Computed values

Compound  Symmetry  Theory  Volume of the unit cell (hexagonal axes) [Å³]  Number of atoms in the cell  Volume per atom [Å³]
Sn3GeTe3Se  R3m  GGA-PBEsol  703.6  24  29.32